Simulation summary

r²SCAN+rVV10 predicts that Ag₂CdSe₂ [P3̄m1, No. 164] has a formation energy ΔEcp relative to the most competing phases of 58 meV atom⁻¹ and a D(EF) of 0.01 per eV per atom. r²SCAN with independent particles and HSE06's gap, where absorption reaches 1 per μm predicts that TeSeO4 [Ima2] (remark: by direct transitions alone, 0.12 eV above the indirect gap) has a threshold energy hν for an absorption coefficient of 1 per micron of 4.31 eV.